DFT results

When Sm₂ReO₅ (P4/n, no. 85) is calculated with HSE06, the ε_∞ is 4.69, the RI is 2.17, the birefringence is 0.027, the R (below E_g) is 0.136 and the electronic polarizability volume is 14.1 Å³ per formula unit.
When InZr₂(PO₄)₃ (R-3c, no. 167) is calculated with r²SCAN, the ε_∞ is 3.21, the ε_ion is 22.0, the RI is 1.79, the birefringence is 0.058, the R (below E_g) is 0.080 and the electronic polarizability volume is 27.2 Å³ per formula unit.